Calculated properties

crystal & space group & system & theory & remark & result & experiment \\
\hline
B$_{2}$MoO$_{6}$ & No. 5 & - & r²SCAN+U & - & net magnetic moment 0.00 μB/atom & - \\
SrF$_{2}$(111) (Fm$\bar{3}$m) deposited on ThO$_{2}$(111) (Fm$\bar{3}$m) & - & - & r²SCAN+rVV10 & - & work of separation 1.40 J/m²; shortest distance across 2.51 Å; interface dipole -0.298 eV & - \\
Ni3Cu & C2/m & (010) surface, 6.2 Å film & HISS & doubtful: the run may have ended in a false, metastable or unconverged electronic or spin state & net magnetic moment 0.69 μB/atom & - \\
bcc Ta & - & - & r2SCAN & - & states at Fermi level with spin-orbit coupling 1.26 per eV per atom; cohesive energy with spin-orbit coupling 7.51 eV/atom & cohesive energy 8.1 eV per atom (bcc) \\
AlGe2Sb & I-42d & - & optB88-vdW & doubtful: it includes the strain energy of another functional's geometry & formation energy -0.01 eV/atom & - \\
Rh$_{3}$Y$_{2}$Zr & No. 164 & - & r2SCAN & - & states at the Fermi level per eV per atom of its element (Y 4d) 0.32; states at the Fermi level per eV per atom of its element (Zr 4d) 0.64; states at the Fermi level per eV per atom of its element (Rh 4d) 0.55 & - \\
Pt(111) (Fm$\bar{3}$m) deposited on Mg$_{4}$Ta$_{2}$O$_{9}$(0001) (P$\bar{3}$c1) & - & - & r²SCAN+rVV10 & - & shortest distance across 2.42 Å; interface dipole 1.49 eV & - \\
AgCuHgS$_{4}$Sn & No. 82 & - & PBEsol & - & shear modulus (Hill average) 19.66 GPa; Young's modulus (Hill average) 53.80 GPa; highest zone-centre vibration of the computed cell 328.9 cm⁻¹; energy of mixing from Cu2HgSnS4 and Ag2HgSnS4 in the I-42m structure -2.935 meV/atom; Poisson's ratio (Hill average) 0.368; longitudinal speed of sound in a polycrystal 4.047 km/s & - \\
FeZn$_{2}$Zr$_{3}$ & No. 65 & - & r2SCAN & - & electrons per atom (filled shells, Zr 4d) 3.4; band centre from the Fermi level (filled shells, Zr 4d) -1.86 eV; electrons per atom (filled shells, Fe 3d) 6.9; band centre from the Fermi level (filled shells, Fe 3d) -1.82 eV; electrons per atom (filled shells, Zn 3d) 9.9; band centre from the Fermi level (filled shells, Zn 3d) -7.26 eV & - \\
As$_{2}$O$_{4}$Zn & No. 14 & As-on-Zn antisite defect ($\mathrm{As_{Zn}}$), at the chemical potential limit most favorable to the defect & r²SCAN+rVV10 with HSE06 band edges & further charges may be stable & formation energy with Fermi level in mid gap 1.79 eV & - \\
PaRbS$_{3}$ & No. 221 & interstitial S ($\mathrm{S_{i}}$) & r²SCAN+rVV10 with HSE06 band edges & further charges may be stable & zero phonon line (hole capture at charge -2) 1.31 eV; classical barrier to nonradiative capture (hole capture at charge -2) 0.02 eV & - \\
B$_{2}$Ni$_{3}$Ta$_{2}$ & No. 65 & - & r2SCAN & - & mean Bader charge (Ta) 1.47 e; mean Bader charge (Ni) -0.31 e; mean Bader charge (B) -1.00 e & - \\
Al$_{4}$CeRhSi$_{2}$ & No. 123 & - & r2SCAN & - & states at the Fermi level per eV per atom of its element (Ce 5d) 0.37; states at the Fermi level per eV per atom of its element (Ce 4f) 1.06; states at the Fermi level per eV per atom of its element (Rh 4d) 0.066; states at the Fermi level per eV per atom of its element (Al 3p) 0.17; states at the Fermi level per eV per atom of its element (Si 3p) 0.17 & - \\
LuYO3 & C2 & - & r2SCAN & signs depend on the cell's orientation & Pockels coefficient (r63) -0.01 pm/V; Pockels coefficient (r41) 0.01 pm/V & - \\
amorphous Zr$_{0.3333}$O$_{0.6667}$ & - & Gd dopant on a Zr site ($\mathrm{Gd_{Zr}}$) & HSE06 & this method missed its lab check; a learned potential made the glass; only 2 of 6 sites gave a value & standard deviation over sites of the vertical level above valence band (charge -1 to 0) 0.03 eV & - \\
Zr4CoBi & P21/m & - & r2SCAN & - & colour CIELAB (L*) 77; colour CIELAB (a*) 1; colour CIELAB (b*) 1; colour CIELAB (C*) 1 & - \\